DFT results

compound  symmetry  theory  cell volume V [Å³]  number of formula units Z
RbInHfF6  P-31c  r²SCAN  328.1  2